{"compound": "ZnMgGaOx glass (Zn:Mg:Ga = 80:11:9)", "method": "r2SCAN+rVV10", "remark": "a learned potential made the glass", "vibrational entropy at 300 K [k_B per atom]": 2.72, "energy of zero-point motion [meV atom⁻¹]": 60.2}
{"compound": "amorphous Si52B34Mg14 oxide", "method": "r2SCAN+rVV10", "remark": "a learned potential made the glass", "vibrational entropy at 300 K [k_B per atom]": 1.71, "energy of zero-point motion [meV atom⁻¹]": 109}
{"compound": "Zn₀.₄₆Ga₀.₃₅Sn₀.₁₉Ox glass", "method": "r2SCAN+rVV10", "remark": "a learned potential made the glass", "vibrational entropy at 300 K [k_B per atom]": 2.55, "energy of zero-point motion [meV atom⁻¹]": 65.0}
{"compound": "Si–N–O–H glass (30 at.% Si, 14 at.% N, 10 at.% O and 46 at.% H, ρ = 1.978 g/cm³)", "method": "r2SCAN+rVV10", "remark": "a learned potential made the glass", "vibrational entropy at 300 K [k_B per atom]": 1.27, "energy of zero-point motion [meV atom⁻¹]": 158}
{"compound": "Si₀.₅₆Ge₀.₂₄Mg₀.₂Ox glass", "method": "r2SCAN+rVV10", "remark": "a learned potential made the glass", "vibrational entropy at 300 K [k_B per atom]": 1.89, "energy of zero-point motion [meV atom⁻¹]": 93.3}
{"compound": "amorphous Si72Ca17Y11 oxynitride with 59% N", "method": "r2SCAN+rVV10", "remark": "a learned potential made the glass", "vibrational entropy at 300 K [k_B per atom]": 1.68, "energy of zero-point motion [meV atom⁻¹]": 96.9}
{"compound": "TiTaOx glass (Ti:Ta = 86:14)", "method": "r2SCAN+rVV10", "remark": "a learned potential made the glass", "vibrational entropy at 300 K [k_B per atom]": 2.09, "energy of zero-point motion [meV atom⁻¹]": 74.4}
{"compound": "Zn₀.₆Ge₀.₂W₀.₂Ox glass", "method": "r2SCAN+rVV10", "remark": "a learned potential made the glass", "vibrational entropy at 300 K [k_B per atom]": 2.67, "energy of zero-point motion [meV atom⁻¹]": 67.9}
{"compound": "amorphous B64Si19Al17 oxynitride with 50% N", "method": "r2SCAN+rVV10", "remark": "a learned potential made the glass", "vibrational entropy at 300 K [k_B per atom]": 1.29, "energy of zero-point motion [meV atom⁻¹]": 125}
{"compound": "Hf₀.₆₁Ta₀.₃₁Ba₀.₀₈Ox glass", "method": "r2SCAN+rVV10", "remark": "a learned potential made the glass", "vibrational entropy at 300 K [k_B per atom]": 2.49, "energy of zero-point motion [meV atom⁻¹]": 68.2}
{"compound": "Si₀.₇₄Zr₀.₁₆B₀.₁Ox glass", "method": "r2SCAN+rVV10", "remark": "a learned potential made the glass", "vibrational entropy at 300 K [k_B per atom]": 1.80, "energy of zero-point motion [meV atom⁻¹]": 101}
{"compound": "Co–Zr–B–P glass (55 at.% Co, 8 at.% Zr, 19 at.% B and 18 at.% P)", "method": "r²SCAN", "remark": "a learned potential made the glass", "vibrational entropy at 300 K [k_B per atom]": 2.84, "energy of zero-point motion [meV atom⁻¹]": 52.9}
{"compound": "Zr₀.₃₇La₀.₃₁Al₀.₂₅Nb₀.₀₇Ox glass", "method": "r2SCAN+rVV10", "remark": "a learned potential made the glass", "vibrational entropy at 300 K [k_B per atom]": 2.37, "energy of zero-point motion [meV atom⁻¹]": 68.4}
{"compound": "Ta₀.₅₇Al₀.₄₃Ox glass", "method": "r2SCAN+rVV10", "remark": "a learned potential made the glass", "vibrational entropy at 300 K [k_B per atom]": 2.14, "energy of zero-point motion [meV atom⁻¹]": 78.8}
{"compound": "NbSiOx glass (Nb:Si = 87:13)", "method": "r2SCAN+rVV10", "remark": "a learned potential made the glass; the cells have voids", "vibrational entropy at 300 K [k_B per atom]": 2.29, "energy of zero-point motion [meV atom⁻¹]": 75.4}
{"compound": "Si–Se glass (5 at.% Si and 95 at.% Se)", "method": "r2SCAN+rVV10", "remark": "a learned potential made the glass", "vibrational entropy at 300 K [k_B per atom]": 5.24, "energy of zero-point motion [meV atom⁻¹]": 26.3}
{"compound": "amorphous As37Se63", "method": "r2SCAN+rVV10", "remark": "a learned potential made the glass", "vibrational entropy at 300 K [k_B per atom]": 5.09, "energy of zero-point motion [meV atom⁻¹]": 26.0}
{"compound": "Fe–Zr–B glass (61 at.% Fe, 15 at.% Zr and 24 at.% B)", "method": "r²SCAN", "remark": "a learned potential made the glass", "vibrational entropy at 300 K [k_B per atom]": 3.05, "energy of zero-point motion [meV atom⁻¹]": 49.5}
{"compound": "Hf₀.₅₉Al₀.₃Ti₀.₁₁Ox glass", "method": "r2SCAN+rVV10", "remark": "a learned potential made the glass", "vibrational entropy at 300 K [k_B per atom]": 2.16, "energy of zero-point motion [meV atom⁻¹]": 74.7}
{"compound": "Si₀.₇₅P₀.₁₁Mg₀.₀₈K₀.₀₆Ox glass", "method": "r2SCAN+rVV10", "remark": "a learned potential made the glass", "vibrational entropy at 300 K [k_B per atom]": 1.82, "energy of zero-point motion [meV atom⁻¹]": 101}
{"compound": "Si-Al-O-N glass (cation ratio Si:Al = 70:30, N/(N+O) = 0.32)", "method": "r2SCAN+rVV10", "remark": "a learned potential made the glass", "vibrational entropy at 300 K [k_B per atom]": 1.48, "energy of zero-point motion [meV atom⁻¹]": 103}
{"compound": "Zn₀.₆₈Ge₀.₁₉In₀.₁₃Ox glass", "method": "r2SCAN+rVV10", "remark": "a learned potential made the glass", "vibrational entropy at 300 K [k_B per atom]": 2.71, "energy of zero-point motion [meV atom⁻¹]": 62.9}
{"compound": "amorphous Si65La30B5 oxynitride with 15% N", "method": "r2SCAN+rVV10", "remark": "a learned potential made the glass", "vibrational entropy at 300 K [k_B per atom]": 2.01, "energy of zero-point motion [meV atom⁻¹]": 91.5}
{"compound": "In–Ge–Te glass (15 at.% In, 27 at.% Ge and 58 at.% Te)", "method": "r2SCAN+rVV10", "remark": "a learned potential made the glass", "vibrational entropy at 300 K [k_B per atom]": 5.68, "energy of zero-point motion [meV atom⁻¹]": 19.7}